DFT results

formula	space group	theory	result
CoAlB	C2/m	r²SCAN	formation energy from the elements -0.32 eV per atom
La3SbTe2	C2/c	r2SCAN+rVV10	rigidity modulus 30.4 GPa; Young modulus 77.9 GPa; Poisson's ratio 0.28; density 6.44 g cm⁻³; K 59.4 GPa; universal elastic anisotropy index 2.9